Compound  Space group  Case  Functional  Remark  Result
Si0.61Ti0.18P0.14Zr0.07O2.07 glass  -  -  r²SCAN+rVV10  a learned potential made the glass  density 2.644 g/cm³; Young's modulus 62.529 GPa; mean coordination of the cations 4.289; mean bond length 1.701 Å; formation energy -2.960 eV/atom
thulium molybdenum carbide (Tm2Mo2C3)  #12  -  r²SCAN  -  interband ε2 (0.5 eV) 34; interband ε2 (0.75 eV) 33; interband ε2 (1 eV) 25; interband ε2 (1.25 eV) 23; interband ε2 (1.5 eV) 19; interband ε2 (2 eV) 14
RhPt8  I4/mmm  -  MACE-MPA-0 (machine-learned potential)  -  shear modulus (Hill average) 59.50 GPa; Young's modulus (Hill average) 165.3 GPa; elastic constant C11 340.9 GPa; elastic constant C12 183.0 GPa; elastic constant C13 220.1 GPa; elastic constant C33 299.9 GPa
SrZn2As2 (10-11) [P-3m1] on CuGaS2 (103) [I-42d]  -  -  r²SCAN+rVV10  -  work of separation 0.684 J/m²; shortest distance across 2.39 Å; interface dipole -1.25 eV
EuScO3  Pnma  -  r²SCAN  -  bulk over shear modulus 2.01; longitudinal sound speed 6.62 km/s; transverse sound speed 3.62 km/s; mean sound speed 4.04 km/s; Debye temperature 517 K; minimum lattice thermal conductivity 1.4 W/(m K)
PdSi on a Si (111) substrate, with segregated Pt  -  -  r²SCAN  -  interface energy 0.36 J/m²
TlSnVCl6  P312  -  r²SCAN+U+rVV10 shifted to the HSE06 gap  -  theoretical onset above band gap 0.02 eV; onset of direct absorption at 10 per μm 1.83 eV; direct absorption at 589 nm 12 per μm; efficiency of an ideal solar cell 0.5 μm thick by direct absorption 23.4 %
rubidium potassium indium chloride (RbK2InCl4)  #10  +1.5% (001) biaxial strain, out-of-plane dimension fixed  PBEsol  -  energy relative to the unstrained cell 1.762 meV/atom; mean in-plane stress, positive in tension 0.575 GPa